DFT results

| Formula | Space group | Functional | Remark | Result |
|---|---|---|---|---|
| Nb7Co6 | R-3m | PET-MAD-S 1.6 (machine-learned potential) | - | volume of the unit cell (hexagonal axes) 554.9 Å³; number of atoms in the cell 39 |
| monoclinic Cs3SrCr2Cl9 | C2, No. 5 | r2SCAN+U+rVV10 | - | volume of the conventional unit cell 860.7 Å³; number of atoms in the cell 30 |
| monoclinic ordered ZrSe1.5S0.5 | Cm, No. 8 | GFN1-xTB (tight binding) | doubtful: it relaxed to a cell whose proportions differ from the given one's by over 8% | cell volume V (12 atoms) 285.4 Å³; volume per atom 23.78 Å³ |
| CuAlTe2 | P42/m | PBEsol | - | unit cell volume (8 atoms) 238.2 Å³; volume per atom 29.78 Å³ |
| cubic Ni2Cd6Zn5 | I-43m, No. 217 | PBE | - | unit cell volume (52 atoms) 885.6 Å³ |
| rhombohedral Nb2PtAl3 | R-3m, No. 166 | PBEsol | - | unit cell volume (hexagonal axes, Z = 3) 277.9 Å³ |
| trigonal TaNbC | P-3m1, No. 164 | r²SCAN | - | unit cell volume (6 atoms) 83.81 Å³ |
| rhombohedral Sr2NCl | R-3m, No. 166 | r²SCAN | - | unit cell volume (hexagonal axes) 276.4 Å³; number of atoms in the cell 12 |